Computed values

ordered BaTe$_{0.5}$S$_{0.5}$ (P4/mmm) / B1WC (remark: doubtful: it includes the strain energy of another functional's geometry) / energy of mixing from BaTe and BaS in the Fm-3m structure: 92.69 meV/atom